Q: What does PBEsol + SOC give for hexagonal Hf2Se (dihafnium selenide) (space group P6_3/mmc)?
A: The electron phonon coupling lambda is 0.24, the three lowest branches share of lambda is 42 %, the superconducting temperature is 0.00 K, the superconducting temperature anisotropic is 0.00 K, the Sommerfeld coefficient with phonon enhancement is 3.3 mJ/(K² mol of formula units) and the states of both spins at Fermi level is 0.38 per eV per atom.

Q: What does r²SCAN give for tetragonal LaHf2Ir2 (space group I4/mmm)?
A: The electron phonon coupling lambda is 0.48, the three lowest branches share of lambda is 48 %, the superconducting temperature is 0.55 K, the superconducting temperature anisotropic is 0.64 K, the superconducting temperature by McMillan's formula is 0.66 K and the superconducting temperature by Allen and Dynes formula is 0.68 K.

Task: estimate the r²SCAN result for orthorhombic Mg5In2 (space group Ibam).
Answer: electron phonon coupling lambda 0.38, three lowest branches share of lambda 23 %, superconducting temperature 0.14 K, superconducting temperature anisotropic 0.15 K, superconducting temperature by McMillan's formula 0.17 K and superconducting temperature by Allen and Dynes formula 0.18 K

Q: What does PBEsol + SOC give for hexagonal Zr6RuSb2 (space group P-62m)?
A: The electron phonon coupling lambda is 0.82, the three lowest branches share of lambda is 35 %, the superconducting temperature is 5.8 K, the superconducting temperature anisotropic is 6.5 K, the superconducting temperature by McMillan's formula is 6.1 K and the superconducting temperature by Allen and Dynes formula is 6.4 K.

Task: estimate the PBEsol + SOC result for Sc4Sn2CN (space group P-3m1).
Answer: electron phonon coupling lambda 0.26, three lowest branches share of lambda 30 %, superconducting temperature 0.00 K, superconducting temperature anisotropic 0.00 K, Sommerfeld coefficient with phonon enhancement 11 mJ/(K² mol of formula units) and states of both spins at Fermi level 0.45 per eV per atom

Task: estimate the PBEsol result for EuAg5 (space group P6/mmm).
Answer: electron phonon coupling lambda (carriers by spin, minority) 0.23 and transport electron phonon coupling (carriers by spin, minority) 0.24

Q: What does r²SCAN give for monoclinic Nd5Ir2 (space group C2/c)?
A: The electron phonon coupling lambda is 0.76, the three lowest branches share of lambda is 22 %, the superconducting temperature without 4f moments is 2.5 K, the superconducting temperature anisotropic without 4f moments is 2.5 K, the superconducting temperature by McMillan's formula without 4f moments is 2.7 K and the superconducting temperature by Allen and Dynes formula without 4f moments is 2.8 K.

Task: estimate the PBEsol result for Co4N (space group Pm-3m).
Answer: electron phonon coupling lambda (carriers by spin, minority) 1.51 and transport electron phonon coupling (carriers by spin, minority) 1.64

Q: What does PBEsol + SOC give for hexagonal ScPtIn (space group P-62m)?
A: The electron phonon coupling lambda is 0.57, the three lowest branches share of lambda is 37 %, the superconducting temperature is 1.2 K, the superconducting temperature anisotropic is 1.5 K, the superconducting temperature by McMillan's formula is 1.5 K and the superconducting temperature by Allen and Dynes formula is 1.6 K.

Q: What does r²SCAN give for L21 Cu2ZrAl?
A: The electron phonon coupling lambda is 0.38, the three lowest branches share of lambda is 61 %, the superconducting temperature is 0.14 K, the superconducting temperature anisotropic is 0.15 K, the superconducting temperature by McMillan's formula is 0.16 K and the superconducting temperature by Allen and Dynes formula is 0.16 K.

Q: What does r²SCAN give for TaNbC2 (space group P4/mmm)?
A: The electron phonon coupling lambda is 0.98, the three lowest branches share of lambda is 44 %, the superconducting temperature is 14 K, the superconducting temperature anisotropic is 14 K, the superconducting temperature by McMillan's formula is 15 K and the superconducting temperature by Allen and Dynes formula is 16 K.

Task: estimate the r²SCAN result for tetragonal SrAu3Ge (space group P4/nmm).
Answer: electron phonon coupling lambda 1.33, three lowest branches share of lambda 47 %, superconducting temperature 4.1 K, superconducting temperature anisotropic 4.2 K, superconducting temperature by McMillan's formula 4.2 K and superconducting temperature by Allen and Dynes formula 4.6 K